{"compound": "B3 AlAs", "method": "GGA-PBEsol", "conventional cell volume (8 atoms) [Å³]": 183.3}